Simulation summary

Within r2SCAN, MgBe2Se3(33-1) surface in Cc (outermost layer Se, subsurface MgBe2Se, from the bulk band edges) is found to have a CBM depth below vacuum of 3.08 eV.
A two-dimensional (2D) nanosheet of ZrSn2S2Se4 in Cm (1L) was studied in rVV10 (remark: doubtful), where its CBM depth below vacuum equals 5.83 eV.